{"formula": "ScGaN₂", "sg": "R-3m", "xc": "optB86b-vdW", "unit cell volume (hexagonal axes) [Å³]": 125.4, "number of formula units Z": 3}
{"formula": "ordered Zr₀.₅Ti₀.₅GeO₄", "sg": "I-4", "xc": "DFT (LDA)", "unit cell volume [Å³]": 233.1, "number of atoms in the cell": 24}